r2SCAN run on Ta0.25Nb1.75O5 (space group C2/c), random alloy finished: average volume per atom = 12.1 Å³/atom